Computed values

ZnHgSTe (No. 156); SevenNet-0 (machine-learned potential); cell volume V: 112.9 Å³; number of formula units Z: 1
GaBAl₂N₂P₂ (No. 6); DFT (PBE); cell volume V: 108.3 Å³; number of formula units Z: 1
NbTiSi₂As₂ (No. 99); HISS; cell volume V (6 atoms): 92.94 Å³; volume per atom: 15.49 Å³
3R-MoSSe; optB88-vdW; cell volume V (hexagonal axes): 178.9 Å³; number of atoms in the cell: 9